First-principles data

According to r²SCAN, Ta<sub>2</sub>MoTcNi<sub>2</sub>B<sub>4</sub> (Pmm2, No. 25) has a shear modulus of 193 GPa and a Young's modulus E of 478 GPa.
According to r2SCAN with HSE06 band edges, Vac<sub>O</sub> in CaGa<sub>4</sub>O<sub>7</sub> (C2/c, No. 15) (4e position (0, 0.46, 0.25), grown under conditions most conducive to this defect) (remark: further charges may be stable) has a defect formation enthalpy with the Fermi energy at midgap of 0.13 eV.
According to r²SCAN, V<sub>15</sub>CuC<sub>8</sub> (Cm, No. 8) has a shear modulus of 111 GPa and a Young's modulus E of 287 GPa.
According to PBEsol, Sc<sub>Cu</sub> in chalcopyrite-type CuPN<sub>2</sub> (1 in every 8 substituted) has a net μ<sub>spin</sub> per cell of 0.085 Bohr magnetons and a max. atomic spin moment m<sub>s</sub> of 0.028 Bohr magnetons.
At the r2SCAN+U level, CoFe<sub>2</sub>(PO<sub>4</sub>)<sub>3</sub> (R-3c, No. 167) shows an energy above hull (E<sub>hull</sub>) of 60 meV atom⁻¹ and a mass per unit volume of 3.56 g/cm3.
According to r²SCAN, Cs<sub>2</sub>KCmF<sub>6</sub> (P-1, No. 2) has a Cs 5p PDOS per atom integrated over occupied states of 5.9, a normalized first moment of the occupied Cs 5p projected density of states about the VBM of -7.23 eV, a K 3p PDOS per atom integrated over occupied states of 6.0, a normalized first moment of the occupied K 3p projected density of states about the VBM of -11.52 eV, an occupation number n_6d per Cm atom of 1.0 and a mean energy of filled Cm 6d states referenced to the top of the valence band of -3.80 eV.
According to r2SCAN+rVV10, BaAlSbS4 (P21/m) has a ΔE(VB1–VB2) of 0.01 eV.
According to r2SCAN+rVV10, cubic ZnGa<sub>2</sub>O<sub>4</sub>(110) with a cubic Au(100) overlayer, coincidence cell 4 (remark: this method failed a lab check: work of separation) has an interface separation energy of 0.982 J m-2.
At the HSE06 level, Li<sub>Ga</sub>-Hf<sub>Ga</sub> in beta-Ga<sub>2</sub>O<sub>3</sub> (remark: shallow levels aren't counted) shows an upper limit of the stable charge-state range of 2 e and a lowest stable charge state q<sub>min</sub> of -1 e.
According to r²SCAN, Li<sub>3</sub>PaSn<sub>2</sub>S<sub>6</sub> (C2/m, No. 12) has a volume per atom of 22 Å³/atom.
At the r2SCAN with HSE06 band edges level, Cr<sub>Mg</sub> in majindeite (Mg<sub>2</sub>Mo<sub>3</sub>O<sub>8</sub>) (Wyckoff site 2b, x = 1/3, y = 2/3, z = 0.44) (remark: further charges may be stable) shows an emission FWHM at 300 K for hole capture in charge state 0 of 0.34 eV.
At the r²SCAN level, Sr4PbO5 (I4) shows an avg. on-site spring constant k of Sr of 117 N/m, an avg. on-site spring constant k of Pb of 120 N/m and an avg. on-site spring constant k of O of 85 N/m.
At the PBEsol level, Ag<sub>2</sub>MnGaSe<sub>4</sub> (C2, No. 5) shows a lattice parameter along the a axis of 8.237 Å, a lattice parameter b of 11.31 Å, a c-axis lattice parameter of 5.825 Å, a mass per unit volume of 5.678 g/cm3 and a mean NN distance of 2.458 Å.
At the r²SCAN level, Ta<sub>2</sub>Rh<sub>3</sub>Pt<sub>3</sub> (Pmmm, No. 47) shows a DOS at the Fermi level (SOC included) of 0.50 per eV per atom and a binding energy per atom relative to free atoms (SOC included) of 6.51 eV/atom.
At the the RPA on the spins' coupling (on r2SCAN+U's orbitals) level, MnV<sub>4</sub>O<sub>5</sub> (C2/m, No. 12) shows a FM stabilisation energy in the random-phase approximation (RPA) of -290 meV per magnetic atom.
At the r²SCAN level, SrMg2PtGe (I4mm) shows an unscreened free-electron (Drude) plasma energy of 4.49 eV, a minimum unscreened ħω_p over polarizations of 3.32 eV, a lowest plasmon excitation energy of 11.40 eV, a plasmonic FOM (−Re ε/Im ε) at 633 nm of 0.05, a solar absorptance of an opaque sample of 45 % and a T<sub>lum</sub> (film thickness 10 nm) of 29 %.
According to r2SCAN+rVV10, PuBr<sub>2</sub>F<sub>4</sub> (P-1, No. 2) has a calculated E<sub>g</sub> of 0.0 eV.
At the r²SCAN level, PrDyCrN<sub>4</sub> (P2<sub>1</sub>/m, No. 11) shows a shortest Cr–N distance of 1.69 Å, a shortest Dy–N distance of 2.34 Å and a shortest Pr–N distance of 2.52 Å.
At the r2SCAN shifted to the HSE06 gap level, Ba<sub>2</sub>HfTiS<sub>6</sub> (R-3m, No. 166) shows a RI at 589 nm (polarization ⊥ c) of 3.29 and a real part of the refractive index for E ∥ c at 589 nm of 3.44.
According to HSE06+BSE, MgGeN<sub>2</sub>O<sub>8</sub> (C2/m, No. 12) has a binding energy of the lowest Q = 0 exciton of 0.817 eV, an excitation energy of the lowest-lying bright excitonic state of 3.498 eV and a refractive index n at 589 nm with electron-hole interaction of 2.005.
According to r²SCAN, Ti<sub>3</sub>IrAl<sub>2</sub>C (Fd-3m, No. 227) has a Ti 3d projected DOS at the Fermi level (states/eV per Ti atom) of 1.02, an Ir 5d projected DOS at the Fermi level (states/eV per Ir atom) of 0.24, an Al 3p projected DOS at the Fermi level (states/eV per Al atom) of 0.22 and a C 2p projected DOS at the Fermi level (states/eV per C atom) of 0.056.
According to r2SCAN+rVV10, MnTiTe<sub>3</sub> (R-3, No. 148) has a manganese electric field gradient (V<sub>zz</sub>) of -0.51 ×10²¹ V/m², an asymmetry parameter of the electric field gradient at Mn of 0.00, a magnitude of C<sub>Q</sub>(Mn) of 4.10 MHz, a maximum manganese nuclear quadrupole resonance (NQR) frequency of 1.23 MHz, a titanium electric field gradient (V<sub>zz</sub>) of -0.72 ×10²¹ V/m² and an asymmetry parameter of the electric field gradient at Ti of 0.00.
At the r²SCAN level, Fe3Co (Imma) shows a bandwidth of hyperbolic dispersion of 0.00 eV and a mean interband ε″ (800–2500 nm) of 26.
At the r²SCAN level, AgCuF<sub>6</sub> (P312, No. 149) (calculated at 300 K) shows an a-axis lattice thermal conductivity of 7.4 W/(m·K), a b-axis lattice thermal conductivity of 7.4 W/(m·K) and a lattice thermal conductivity along the c axis of 13 W/(m·K).